Simulation summary

r2SCAN+rVV10 run on RbPb₃Br₇ (C2/m) finished: energy above the ground-state hull = 50 meV per atom, atomisation energy per atom = 3.07 eV per atom, crystallographic density D_x = 5.68 g cm⁻³, heat of formation with spin-orbit effects included = -1.122 eV per atom
DFT (r2SCAN) run on Zr₃TiRh₄ (P4/mmm) finished: imaginary dielectric function ε_2 (interband only) at 0.5 eV = 84, imaginary dielectric function ε_2 (interband only) at 0.75 eV = 50, imaginary dielectric function ε_2 (interband only) at 1 eV = 33, imaginary dielectric function ε_2 (interband only) at 1.25 eV = 30, imaginary dielectric function ε_2 (interband only) at 1.5 eV = 21, imaginary dielectric function ε_2 (interband only) at 2 eV = 17